Simulation summary

Ta$_{2}$PtAl$_{3}$ [R$\bar{3}$m, #166] was studied in MACE-MPA-0 (machine-learned potential), where its unit cell volume (hexagonal axes, Z = 3) equals 278.4 Å³.
Within HSE06, Ga$_{4}$N$_{2}$PAs [R3m, #160] is found to have a unit cell volume (hexagonal axes) of 388.5 Å³ and a number of atoms in the cell of 24.
VSn$_{2}$S$_{6}$ [R$\bar{3}$, #148] was studied in rVV10, where its unit cell volume (hexagonal axes) equals 588.2 Å³ and its number of atoms in the cell equals 27.
Within r²SCAN, SrPd$_{6}$As$_{4}$ [P$\bar{6}$m2, #187] is found to have a unit cell volume (Z = 1) of 190.1 Å³ and a volume per atom of 17.28 Å³.
Within r²SCAN, Ba$_{2}$CaSnSe$_{3}$S [Pm, #6] is found to have a unit cell volume (8 atoms) of 247.6 Å³ and a volume per atom of 30.95 Å³.
copper cadmium tin sulphide [Fmm2, #42] was studied in HSE06, where its unit cell volume equals 688.6 Å³ and its number of atoms in the cell equals 32.
Zn$_{2}$ScSbO$_{6}$ [R3, #146] was studied in r²SCAN, where its unit cell volume (hexagonal axes, Z = 3) equals 332.7 Å³ and its volume per atom equals 11.09 Å³.
LaPtAlGe [Cmcm, #63] was studied in SevenNet-l3i5 (machine-learned potential), where its unit cell volume equals 340.4 Å³ and its number of atoms in the cell equals 16.
Fe$_{2}$GaVO$_{6}$ [R3, #146] was studied in r2SCAN+U, where its unit cell volume (hexagonal axes) equals 302.1 Å³, its number of formula units Z equals 3 and its volume per atom equals 10.07 Å³.
Within r²SCAN, Ti3Mn2Ga [P4/mmm] is found to have a unit cell volume of 83.40 Å³ and a number of formula units Z of 1.
Within LDA, lanthanum yttriate [P$\bar{3}$m1, #164] is found to have a unit cell volume of 142.2 Å³, a number of formula units Z of 2 and a volume per atom of 14.22 Å³.
Within MEAM (force field), nickel trialuminide [P$\bar{1}$, #2] is found to have a unit cell volume (4 atoms) of 56.33 Å³.
Within EAM (force field), Co$_{2}$AlNi [Pmmm, #47] is found to have a unit cell volume of 49.11 Å³, a number of formula units Z of 1 and a volume per atom of 12.28 Å³.
Within PET-MAD-S 1.6 (machine-learned potential), Zr5Se4 [I4/m] is found to have a unit cell volume of 403.2 Å³ and a number of formula units Z of 2.
HgAs2S4 [C2/m] was studied in r2SCAN+rVV10, where its unit cell volume (Z = 4) equals 630.8 Å³.
Within r²SCAN, Mo$_{2}$SiO$_{6}$ [P2$_{1}$/c, #14] is found to have a unit cell volume of 389.2 Å³ and a number of atoms in the cell of 36.